Computed values

compound	symmetry	method	remark	result
Zn8Ti7GeN16	P1	r²SCANh	-	cell volume V (Z = 1) 378.9 Å³
IrCo5Al6	Cmmm	PBEsol	-	cell volume 279.8 Å³; number of formula units Z 2; volume per atom 11.66 Å³
WAl4	I4/m	PET-OMat-S (machine-learned potential)	-	volume of the conventional unit cell 153.8 Å³; number of atoms in the cell 10; volume per atom 15.38 Å³
BiAuF6	C2/c	r2SCAN	-	cell volume V 481.6 Å³; number of formula units Z 4; volume per atom 15.05 Å³
alabandite (manganese monosulfide)	-	SevenNet-l3i5 (machine-learned potential)	not the ground state	volume of the conventional unit cell (8 atoms) 134.2 Å³
RbNa2P	R3m	r2SCAN	-	cell volume (hexagonal axes) 389.6 Å³; number of atoms in the cell 12
Li3InP2	P42/nmc	HSE06	-	unit cell volume (Z = 2) 214.1 Å³; volume per atom 17.84 Å³
Pb2ZnO3	Immm	PBEsol	-	volume of the conventional unit cell (12 atoms) 183.2 Å³
GaSn4Te5	Immm	r²SCAN+rVV10	-	cell volume V (20 atoms) 605.2 Å³
CuAlSeS	Cc	LDA	-	cell volume V (Z = 4) 306.4 Å³; volume per atom 19.15 Å³
Ba2TiPbO6	Fm-3m	PBEsol	-	cell volume (Z = 4) 562.8 Å³
Al3In5Ga2As4Sb6	Pm	PBEsol	-	cell volume V (20 atoms) 584.1 Å³; volume per atom 29.20 Å³
CdO (cadmium(II) oxide)	F-43m	SevenNet-l3i5+D3(BJ) (machine-learned potential)	-	cell volume (Z = 4) 134.2 Å³
Li2CrCl4	Imma	r²SCAN+U	-	volume of the unit cell (Z = 4) 573.2 Å³
Co2FeRuS5	I-4	r²SCAN+rVV10	-	volume of the conventional unit cell (144 atoms) 2246 Å³
theta-tantalum mononitride	-	PBEsol	-	unit-cell volume (Z = 1) 21.26 Å³
Li4Tl3Sn	I4/mmm	r2SCAN	-	unit cell volume 330.7 Å³; number of atoms in the cell 16
Al5InSb6	P31m	LDA	-	conventional cell volume (Z = 1) 353.9 Å³; volume per atom 29.50 Å³
In2Al2P3Sb	Amm2	PBEsol	-	cell volume V (16 atoms) 397.5 Å³; volume per atom 24.84 Å³
CaRhIn	Pnma	HSE06	-	unit cell volume (12 atoms) 262.7 Å³
ZrTiAg	I4mm	r2SCAN	-	unit cell volume 114.9 Å³; number of formula units Z 2
ZnSnSb2	R3m	MACE-MPA-0 (machine-learned potential)	-	conventional cell volume (hexagonal axes, Z = 3) 386.6 Å³; volume per atom 32.22 Å³
Mg3Rh2Al7	C2/c	r2SCAN	-	cell volume 851.5 Å³; number of atoms in the cell 48; volume per atom 17.74 Å³
Hf2Co	I4/mcm	HSE12+SOC	-	volume of the conventional unit cell 215.3 Å³; number of formula units Z 4
HfVSe4	P21/m	r²SCAN+D3(BJ)	-	volume of the conventional unit cell (12 atoms) 273.6 Å³; volume per atom 22.80 Å³
ZrNCl (zirconium chloronitride)	P4/nmm	r²SCAN+D4	-	conventional cell volume 103.2 Å³; number of formula units Z 2
Sc4As3S	Cmmm	BEEF-vdW	-	volume of the conventional unit cell (16 atoms) 321.9 Å³
CaSO4 (calcium sulphate)	I41/a	r2SCAN	-	unit cell volume (Z = 4) 273.4 Å³
YAl3N4	Pmmm	PET-MAD-S 1.6 (machine-learned potential)	-	volume of the conventional unit cell 80.31 Å³; number of formula units Z 1; volume per atom 10.04 Å³
Y4MgAg3	Pmmm	r2SCAN	-	volume of the unit cell (8 atoms) 197.0 Å³
Ti3Mo3IrAl	R3	PET-MAD-S 1.6 (machine-learned potential)	-	volume of the conventional unit cell (hexagonal axes, Z = 3) 370.3 Å³; volume per atom 15.43 Å³
BiSbSe2	P3m1	PBE+D3(BJ)	-	unit cell volume (12 atoms) 341.4 Å³